1. ZnGa$_2$Te$_3$S (space group P1): r2SCAN + spin-orbit coupling undoped Seebeck coefficient at 900 K -336 μV K⁻¹
2. TiFe2Al (space group Fm-3m): GGA-PBEsol density of states within about 0.2 eV of the Fermi energy 0.886 states/eV per atom, mean magnitude of the group velocity on the Fermi surface 2.172 10⁵ m/s, spin polarization around the Fermi energy -75.40 %, largest on-site spin moment 0.587 μB
3. La$_5$Ni$_2$Au (space group I4/mcm): r²SCAN per-atom electron population of the occupied La(5d) states 2.3, barycentre of the filled part of the La 5d band referenced to the Fermi energy -1.55 eV, per-atom electron population of the occupied La(4f) states 0.2, barycentre of the filled part of the La 4f band referenced to the Fermi energy -1.32 eV, per-atom electron population of the occupied Ni(3d) states 8.8, barycentre of the filled part of the Ni 3d band referenced to the Fermi energy -1.96 eV
4. Cd4Te3Se (space group R3m), F on Se's site, in the growth that favours it most: r2SCAN+rVV10 with HSE06 band edges formation energy with the Fermi level at midgap 0.99 eV
5. Na$_4$FeCl$_6$F (space group F$\bar{4}$3m): r2SCAN + spin-orbit coupling magnetocrystalline anisotropy K -0.0073 MJ/m³, magnetocrystalline anisotropy (MCA) -0.015 meV per magnetic atom
6. WMo$_2$STe$_5$ (space group Cm): BEEF-vdW hole conductivity effective mass (directional harmonic mean) 1.639 mₑ
7. delafossite YCuO$_2$ (space group R$\bar{3}$m): r²SCAN mean phonon frequency ⟨ω⟩ for Y atoms 181 cm^-1, mean phonon frequency ⟨ω⟩ for Cu atoms 159 cm^-1, mean phonon frequency ⟨ω⟩ for O atoms 435 cm^-1
8. ordered AgIn$_{1.5}$Ga$_{4.5}$ (space group Immm): r²SCAN imaginary dielectric function ε$_2$ (interband only) at 3 eV 9.5, imaginary dielectric function ε$_2$ (interband only) at 5 eV 2.2
9. BaY$_2$Ga$_6$ (space group P6/mmm): r²SCAN V$_{zz}$ at the Ba nucleus 0.85 ×10²¹ V/m², Ba-site field-gradient asymmetry parameter 0.00, absolute value of eQV_zz/h at the barium nucleus 4.87 MHz, position of the highest-frequency peak in the barium NQR spectrum 2.44 MHz, V$_{zz}$ at the Y nucleus 1.56 ×10²¹ V/m², Y-site field-gradient asymmetry parameter 0.00
10. Ca$_2$AuSn (space group P4/mmm): r²SCAN shear elastic modulus 26.2 GPa, Young modulus 66.8 GPa, Poisson ratio 0.27, crystal density 6.39 g cm⁻³, bulk modulus of elasticity 49.0 GPa, universal anisotropy index A^U 0.17
11. NiV5(PO4)6 (space group P1): r2SCAN+U shifted to the HSE06 gap refractive index at 589 nm at 29° to the c axis 1.71, refractive index at 589 nm in a direction 55° from the a axis 2.05, index of refraction at 589 nm along a principal axis tilted 51° from b 2.10
12. Hf$_4$CuGa$_3$ (space group Pmm2): r²SCAN electronic density of states N(E$_F$) with SO coupling 0.69 per eV per atom
13. Li$_3$Lu(BO$_3$)$_2$ (space group P2$_1$/c): r2SCAN shifted to the HSE06 gap energy at which direct absorption first reaches 1 per micrometre 7.27 eV, calculated absorption onset relative to the band gap 0.68 eV, energy at which direct absorption first reaches 10 per micrometre 7.96 eV, optical absorption coefficient for vertical transitions at a wavelength of 589 nm 0.00 per μm, ideal solar cell efficiency for a 0.5 μm thick absorber with direct absorption only 0.0 %
14. BaSrZr2O6 (space group Cmmm), electrons: HSE06 + spin-orbit coupling S at carrier concentration 1e+18 cm⁻³ and T = 300 K -459 μV K⁻¹, S at carrier concentration 1e+19 cm⁻³ and T = 300 K -268 μV K⁻¹, S at carrier concentration 1e+20 cm⁻³ and T = 300 K -120 μV K⁻¹, S at carrier concentration 1e+21 cm⁻³ and T = 300 K -42 μV K⁻¹
15. epsilon-FeSi (space group P213), dilute As solute: r²SCAN solution energy of As relative to its pure element 0.75 eV, solution energy of As at the solubility limit 0.86 eV, change in supercell volume due to one As atom 2.9 Å³, solution enthalpy difference (at saturation minus from the element) 0.11 eV
16. BaIr$_2$B$_2$ (space group I4/mmm): r²SCAN electronic density of states N(E$_F$) with SO coupling 0.22 per eV per atom